Computed values

At the r2SCAN level, the magnesium silver antimonide MgAgSb in F-43m shows a volume of the unit cell of 275.6 Å³, a number of atoms in the cell of 12 and a volume per atom of 22.97 Å³.
According to HSE06, the sodium copper nitride Na2CuN in Pnma has a volume of the unit cell of 242.7 Å³, a number of formula units Z of 4 and a volume per atom of 15.17 Å³.
At the r2SCAN level, the Sc-Zr-Tc-Ru compound ScZrTcRu in F-43m shows a volume of the unit cell of 271.4 Å³ and a number of atoms in the cell of 16.
According to PET-OMat-S (machine-learned potential), Ba3Ga2Si4 in C2/m has a volume of the unit cell of 477.3 Å³ and a number of atoms in the cell of 18.
According to PET-MAD-S 1.6 (machine-learned potential), InAl3P2SbAs in Amm2 has a volume of the unit cell of 390.6 Å³, a number of formula units Z of 2 and a volume per atom of 24.42 Å³.
At the r2SCAN+rVV10 level, ordered RhSeBr0.5Cl0.5 in Cm shows a volume of the unit cell of 259.9 Å³, a number of atoms in the cell of 12 and a volume per atom of 21.66 Å³.
At the HISS level, the Ta-Ag compound Ta5Ag in C2/m shows a volume of the unit cell (Z = 2) of 215.6 Å³.
At the r2SCAN+rVV10 level, alpha-SnO in P4/nmm shows a volume of the unit cell (4 atoms) of 68.64 Å³.